Q: What does PET-MAD-S 1.6 (machine-learned potential) give for AlAs3In3Sb (Amm2, no. 38)?
A: The volume of the conventional unit cell is 457.3 Å³ and the number of atoms in the cell is 16.

Q: What does DFT-r2SCAN give for Ba8Bi4Sc3GaO24 (Pm-3m)?
A: The volume of the conventional unit cell (Z = 1) is 581.2 Å³ and the volume per atom is 14.53 Å³.